Computed values

r²SCAN gives AuPdSi (F4̄3m, No. 216) an electrons per atom (filled shells, Pd 4d) of 9.3, a band centre from the Fermi level (filled shells, Pd 4d) of -3.62 eV, an electrons per atom (filled shells, Au 5d) of 9.6, a band centre from the Fermi level (filled shells, Au 5d) of -5.62 eV, an electrons per atom (filled shells, Si 3p) of 3.0 and a band centre from the Fermi level (filled shells, Si 3p) of -4.58 eV.

HSE predicts that Mo_As in As₂Cd₃O₈ (P2₁/c, No. 14) (on the 4e position, fractional coordinates 0.39, 0.09, 0.19) has a transition level above valence band (+1/0) of 3.47 eV and a transition level below conduction band (+1/0) of 0.04 eV.

TPSS gives LaLuO₃ (P2/m, No. 10) (1:1 superlattice) a mean electron mass of 0.47 electron masses.

r2SCAN+rVV10 gives PrCd(100) on top of Ag₂BaGeS₄(110) a shortest distance across of 2.66 Å and an interface dipole of -0.950 eV.

r2SCAN+rVV10 shifted to the HSE06 gap predicts that Ac₂GeI₂ (P3̄m1, No. 164) has a refractive index at 589 nm (across c) of 2.16 and a refractive index at 589 nm (along c) of 3.03.

DFT-LDA predicts that Na₂PSe₄Tl (I4̄2m, No. 121) (pressure: 2 GPa) (remark: without LO-TO splitting) has a top optical phonon of 420 cm⁻¹.

r²SCAN gives V5Si (Cmmm) (at 3 GPa) a lowest optical phonon at the zone centre (negative if imaginary) of 147.5 cm⁻¹.

r²SCAN predicts that CaIr₂NbV (I4̄m2, No. 119) has a resistivity times mean free path along worst axis of 20.2 ×10⁻¹⁶ Ω m² and a spin polarisation of current of 10 %.

r2SCAN+rVV10 shifted to the HSE06 gap predicts that AmI₆NaRb₂ (R3̄m, No. 166) has a calculated onset above band gap of 0.12 eV, an onset of direct absorption at 10 per μm of 2.07 eV and an efficiency of an ideal solar cell 0.5 μm thick by direct absorption of 22.7 %.

r2SCAN+rVV10 gives AlCuSe₄Sn (I4̄, No. 82) a hole mass (in the ab plane) of 1.1 m_e and a hole mass (along c) of 0.92 m_e.

r2SCAN+rVV10 with HSE06 band edges predicts that Zr_Sc in SbScTe₃ (Pnma, No. 62) has a transition level above valence band (+1/0) of 0.95 eV, a transition level below conduction band (+1/0) of 0.20 eV, a transition level above valence band (0/-1) of 1.14 eV and a transition level below conduction band (0/-1) of 0.01 eV.

DFT-LDA gives a (110) slab of Al₄CuNi₅ (P4/mmm, No. 123) (film 8.1 angstroms in thickness) (remark: doubtful: it includes the strain energy of another functional's geometry) a surface energy of 2.0 J/m².

LDA+SOC gives NSnTi₂ (R3m, No. 160) (remark: doubtful: it includes the strain energy of another functional's geometry) an energy of formation of -1.3 eV per atom.

r²SCAN gives Ca₃Sr₄ (Immm, No. 71) a states at the Fermi level of 0.44 per eV per atom.

r²SCAN predicts that a (101̄1) slab of BaGeZn (P6₃/mmc, No. 194) (top layer a half-occupied layer of Ba, then Zn) has an outer atoms move out from slab middle (Ba) of -0.24 Å.

r²SCAN predicts that MnFe2PdPt2 (P4mm) (on the lattice of MnFe2PdNi2) has a density of states within about 0.2 eV of the Fermi level of 0.479 states/eV per atom, a spin polarisation near the Fermi level of -42.90 %, a shear modulus (Hill average) of 129.2 GPa, a Young's modulus (Hill average) of 344.4 GPa, an elastic constant C11 of 559.3 GPa and an elastic constant C12 of 161.3 GPa.